Task: estimate the DFT-r2SCAN result for HoRuSi (Pnma).
Answer: bulk modulus 144 GPa

Q: What does DFT-r2SCAN give for YHfIr2 (P4/mmm)?
A: The bulk modulus is 168 GPa.

Q: What does DFT-r2SCAN give for TaPd$_{2}$Pt (I$\bar{4}$m2)?
A: The bulk modulus is 251 GPa.

Task: estimate the revTPSS result for CsCuS6 (P-1) (remark: it relaxed far from the starting structure).
Answer: lattice constant a 7.271 Å, lattice constant b 12.544 Å, lattice constant c 11.184 Å, cell angle α 75.26 degrees, cell angle β 84.81 degrees and cell angle γ 79.54 degrees

Q: What does DFT-r2SCAN give for AgPtInO$_{4}$ (Imma)?
A: The nearest neighbours (Pt–O) is 2.04 Å, the nearest neighbours (In–O) is 2.17 Å and the nearest neighbours (Ag–O) is 2.28 Å.

Q: What does DFT-r2SCAN give for YSn (Pnma)?
A: The interband ε2 (0.5 eV) is 17, the interband ε2 (0.75 eV) is 28, the interband ε2 (1 eV) is 24, the interband ε2 (1.25 eV) is 13, the interband ε2 (1.5 eV) is 12 and the interband ε2 (2 eV) is 16.

Task: estimate the DFT-r2SCAN result for KBe$_{2}$PH$_{2}$ (Cmcm).
Answer: mean Bader basin volume (K) 21.9 Å³, mean Bader basin volume (Be) 2.1 Å³, mean Bader basin volume (P) 38.5 Å³ and mean Bader basin volume (H) 12.7 Å³

Task: estimate the r2SCAN+rVV10 result for a (0001) slab of CsZr$_{4}$N$_{5}$ (R$\bar{3}$m).
Answer: surface energy 1.31 J/m2

Q: What does DFT-HSE06 give for Rb$_{4}$Y$_{3}$NpS$_{8}$ (R$\bar{3}$m)?
A: The calculated band gap is 1.86 eV.

Task: estimate the RPA@r2SCAN result for hexagonal WN (P$\bar{6}$m2).
Answer: energy relative to the Pnma structure 133.0 meV/atom

Q: What does DFT-r2SCAN give for MgGeN$_{2}$ (Cm)?
A: The highest phonon frequency is 871 cm-1, the highest longitudinal phonon frequency at gamma is 871 cm-1, the mean phonon frequency is 443 cm-1, the Debye temperature of the mean phonon frequency is 849 K, the widest phonon gap is 33 cm-1 and the zero point energy is 82.3 meV/atom.

Q: What does DFT-r2SCAN give for Bi$_{2}$O$_{2}$S (P$\bar{3}$m1)?
A: The hole Frohlich coupling is 1.98, the hole polaron binding is 93 meV and the mean longitudinal polar phonon is 45 meV.